Hf2N2Se in C2/m / r2SCAN+D3(BJ)+SOC / unit cell volume: 147.9 Å³ / number of atoms in the cell: 10 / volume per atom: 14.79 Å³
SnSi3Ge4 in P-43m / GFN1-xTB (tight binding) / unit cell volume: 192.6 Å³ / number of formula units Z: 1 / volume per atom: 24.07 Å³
KNbO3 in Pm-3m / AM05 / unit cell volume: 63.60 Å³ / number of atoms in the cell: 5 / volume per atom: 12.72 Å³
Y5Mg3 in P4/mmm / DFT (PBE) / unit cell volume (8 atoms): 230.9 Å³
distorted inverse spinel LiCuVO4 / BLYP (remark: it relaxed far from the starting structure) / unit cell volume: 356.7 Å³ / number of formula units Z: 4 / volume per atom: 12.74 Å³
Cd4S3Te in Amm2 / optB86b-vdW / unit cell volume (16 atoms): 442.9 Å³
NaBi4O6I in P6/mmm / SevenNet-0 (machine-learned potential) / unit cell volume (12 atoms): 307.8 Å³
TiS in P-6m2 / PET-OMat-S (machine-learned potential) / unit cell volume (2 atoms): 29.83 Å³
Sc2Si4O11 in P-1 / PET-MAD-S 1.6+D3(BJ) (machine-learned potential) / unit cell volume: 242.4 Å³ / number of formula units Z: 1
KGdO2 in R-3m / DFT (r2SCAN) / unit cell volume (hexagonal axes): 199.7 Å³ / number of formula units Z: 3
CaMg4Ta in P-6m2 / DFT (PBE) / unit cell volume (Z = 2): 292.1 Å³ / volume per atom: 24.34 Å³
HfTi4W in Cmmm / r2SCAN-L / unit cell volume (Z = 2): 215.5 Å³
Ge5S3Se2 in R-3m / DFT (PBEsol) / unit cell volume (hexagonal axes, 30 atoms): 599.5 Å³ / volume per atom: 19.98 Å³
Zr3S4Se2 in P3m1 / r2SCAN+D3(BJ) / unit cell volume (9 atoms): 212.8 Å³
CaScSb in I4/mmm / r2SCAN+rVV10 / unit cell volume: 328.2 Å³ / number of formula units Z: 4
Mg2ZnSeS2 in Cmc21 / DFT (r2SCAN) / unit cell volume (24 atoms): 546.0 Å³
orthorhombic CsPbBr3 / DFT (PBE) / unit cell volume (20 atoms): 838.4 Å³
HfVPt2 in Imma / DFT (PBEsol) / unit cell volume (16 atoms): 257.6 Å³ / volume per atom: 16.10 Å³
PbSiGe2 in P3m1 / SevenNet-0 (machine-learned potential) / unit cell volume (Z = 2): 221.5 Å³
Ca2ScRuO6 in Fm-3m / HSEsol (remark: not the ground state) / unit cell volume: 476.7 Å³ / number of atoms in the cell: 40 / volume per atom: 11.92 Å³
ScAsSSe3 in P1 / AM05 / unit cell volume: 157.0 Å³ / number of formula units Z: 1
NiGe3 in P21 / DFT (r2SCAN) / unit cell volume (80 atoms): 1441 Å³
L12 TaCo3 in Pm-3m / DFT (r2SCAN) / unit cell volume (4 atoms): 47.40 Å³
CsRbCu2H4 in F-43m / hybrid DFT (HSE06) / unit cell volume: 505.3 Å³ / number of formula units Z: 4
Ba2BiBr in R-3m / r2SCAN+rVV10 / unit cell volume (hexagonal axes, Z = 3): 507.7 Å³ / volume per atom: 42.31 Å³
Zr2Nb2Ge3 in C2/m / hybrid DFT (HSE06) / unit cell volume: 256.0 Å³ / number of atoms in the cell: 14
HfNi2Ru4Zn in Amm2 / DFT (PBEsol) / unit cell volume: 215.4 Å³ / number of formula units Z: 2 / volume per atom: 13.46 Å³
KNO3 in R3m / SevenNet-0 (machine-learned potential) / unit cell volume (hexagonal axes): 245.7 Å³ / number of atoms in the cell: 15
Cd3SSeTe in Imm2 / DFT (PBEsol) / unit cell volume (12 atoms): 275.8 Å³
ScInAl2N4 in C2/m / DFT (r2SCAN) / unit cell volume (16 atoms): 162.2 Å³
Ti4PbSiN2 in P2/m / DFT (PBEsol) / unit cell volume (Z = 1): 108.5 Å³
Y2O2S in P63/mmc / DFT (PBEsol) / unit cell volume: 160.9 Å³ / number of formula units Z: 2